Crystal; Symmetry; Case; Functional; Remark; Result; lab value
Be₁₇Ta₂; R-3m, no. 166; -; r2SCAN meta-GGA; -; "states at Fermi level with spin-orbit coupling 0.19 per eV per atom; cohesive energy with spin-orbit coupling 4.38 eV/atom"; -
NaV(HPO4)2; C2/c; -; HSE06 hybrid DFT; -; sizes of the largest moments within atomic spheres (V) 1.55 μB; -
Au₃Ca₂Si; Cm, no. 8; -; r2SCAN meta-GGA; -; bulk modulus 77 GPa; -
NiAs-type MgS; -; -; evGW@r2SCAN; -; calculated band gap 5.69 eV; -
Zn₄CuSc₅; P4/mmm, no. 123; -; r2SCAN meta-GGA; -; "electrons per atom (filled shells, Sc 3d) 2.1; band centre from the Fermi level (filled shells, Sc 3d) -1.65 eV; electrons per atom (filled shells, Cu 3d) 9.7; band centre from the Fermi level (filled shells, Cu 3d) -3.34 eV; electrons per atom (filled shells, Zn 3d) 9.9; band centre from the Fermi level (filled shells, Zn 3d) -7.25 eV"; -
SrLiSbS₃; P2₁/c, no. 14; -; r2SCAN meta-GGA; -; "shear modulus 16.6 GPa; Young's modulus 42.2 GPa; Poisson ratio 0.27; density 3.50 g/cm³; hydrostatic bulk modulus 30.4 GPa; universal anisotropy index 0.53"; -
SnLaBr₅; P2₁/m, no. 11; -; r2SCAN+rVV10; -; "mean Bader basin volume (La) 21.4 Å³; mean Bader basin volume (Sn) 24.0 Å³; mean Bader basin volume (Br) 36.6 Å³"; -
AlIr₂TaY; I-4m2, no. 119; -; r2SCAN meta-GGA; -; "wavelength (dip in reflectance) 440 nm; reflectance (dip in reflectance) 43 %"; -
SrGa2O4; C2; on the lattice of SrAl2O4; GGA-PBEsol; -; static dielectric constant 11.2; unstrained SrGa2O4 (P21/c): static permittivity 9.2 (ceramic, microwave frequency, sintered at 1275 C)
WAlCa₂O₆; P2₁/c, no. 14; -; r2SCAN+U shifted to the HSE06 gap; -; "refractive index at 589 nm (at 48° from c) 1.73; refractive index at 589 nm (at 13° from a) 1.89; refractive index at 589 nm (along b) 1.92"; -
PbPdCa; Pnma, no. 62; -; r2SCAN meta-GGA; -; "width of hyperbolic range 0.00 eV; mean interband ε2 from 800 to 2500 nm 33"; -
GaCuNiCo; F-43m, no. 216; -; r2SCAN meta-GGA; -; "states at the Fermi level per eV per atom of its element (Co 3d) 0.59; states at the Fermi level per eV per atom of its element (Ni 3d) 0.39; states at the Fermi level per eV per atom of its element (Cu 3d) 0.16; states at the Fermi level per eV per atom of its element (Ga 4s) 0.036; states at the Fermi level per eV per atom of its element (Ga 4p) 0.24"; -
Co₃NiF₈; P1, no. 1; -; r2SCAN+U; -; "log moment slope with log volume 0.06; hydrostatic bulk modulus 82.6 GPa"; -
ZnIr₅Nb₄(1 0 1) surface; P4/mmm, no. 123; 8.5-Å-thick slab; GGA-PBEsol; -; work function 4.29 eV; -
Pt₃Rb₂S₄; Fmmm, no. 69; -; r2SCAN and r2SCAN+rVV10; -; highest polar longitudinal frequency 316 cm-1; -
ZnTe; F-43m; Ni on Zn's site; HSE06 hybrid DFT; -; "transition level above valence band (0/-1) 1.03 eV; transition level below conduction band (0/-1) 1.29 eV"; -
Cu₂RhMg; I-4m2, no. 119; -; rSCAN; -; formation energy -0.16 eV per atom; -
YFe2O4; P-1; -; r2SCAN+U; -; "energy above hull 39 meV/atom; density 4.97 g/cm³"; -
Sn₅SSe₃Te; I4mm, no. 107; using the Pb₅SSe₃Te cell parameters; GGA-PBEsol; doubtful: the gap is so narrow that the bands may be crossed or inverted; calculated smallest direct gap 0.178 eV; -
Pd₂Zr; I4/mmm, no. 139; -; r2SCAN meta-GGA; -; "spin polarisation of the current, negative for the minority spin 0.00 %; lowest plasma frequency of any direction 3.53 eV; highest plasma frequency of any direction 4.81 eV; resistivity times mean free path 13.0 10⁻¹⁶ Ω m²; resistivity times mean free path, along the best axis 10.8 10⁻¹⁶ Ω m²; resistivity times mean free path, along the worst axis 21.8 10⁻¹⁶ Ω m²"; -
Rb2AgSnBr5; Cmc21; -; r2SCAN+rVV10; -; volume 32.9 Å³ per atom; -
W2C; Pnnm; (010) surface, ending in W over C; r2SCAN meta-GGA; -; outer atoms move out from slab middle (W) -0.25 Å; -
amorphous TaHfAlOx (Ta:Hf:Al = 42:39:19); -; -; r2SCAN+rVV10; "a learned potential made the glass; this method failed its lab check; its conductivities tend to be low"; Allen-Feldman thermal conductivity (600 K) 0.889 W/(m K); -
hexagonal niobium nitride (10-10)/cubic lutetium oxide (110) interface; -; -; r2SCAN+rVV10; this method failed a lab check: work of separation; work of separation 1.42 J/m²; -
BaFeN3; Cmcm; -; r2SCAN meta-GGA; elastically unstable; "elastic constant (C11) 195 GPa; elastic constant (C12) 62.0 GPa; elastic constant (C13) 27.3 GPa; elastic constant (C22) 127 GPa; elastic constant (C23) 36.9 GPa; elastic constant (C33) 153 GPa"; -
Ag2GaAlSe4; I-42m; -; optPBE-vdW; -; volume 25.8 Å³ per atom; -
PtCrRhO6; P-31c; -; HSE06 hybrid DFT; -; calculated band gap 0.00 eV; -
BaAs₂O₆; P6₃/mcm, no. 193; at a temperature of 300 K; r2SCAN meta-GGA; -; "lattice thermal conductivity 13 W/(m K); isotopically pure lattice thermal conductivity 13 W/(m K); lattice thermal conductivity in 100 nm grains 8.5 W/(m K); lattice thermal diffusivity 5.9 mm²/s; isochoric heat capacity 2.18 MJ/(m³ K); heat capacity weighted anharmonic linewidth percent of frequency 0.95"; -
3R-CaGe₂; R-3m, no. 166; -; r2SCAN meta-GGA; -; "permittivity at 633 nm (ε1) 21; permittivity at 633 nm (ε2) 11"; -
Sc₂Cu₂O₅; Pna2₁, no. 33; -; r2SCAN meta-GGA; -; "energy above hull 40 meV/atom; cohesive energy 5.78 eV/atom; density 4.89 g/cm³"; -
CsCeF5; P21/c; -; r2SCAN shifted to the HSE06 gap; -; "onset of direct absorption at 1 per μm 4.61 eV; calculated onset above band gap 0.09 eV; onset of direct absorption at 10 per μm 4.71 eV; direct absorption at 589 nm 0.00 per μm; efficiency of an ideal solar cell 0.5 μm thick by direct absorption 0.0 %"; -
fluorite-type nickel disilicide (110)/cubic lanthanum hafnate (110) interface; -; -; r2SCAN+rVV10; this method failed a lab check: work of separation; work of separation 0.90 J/m²; -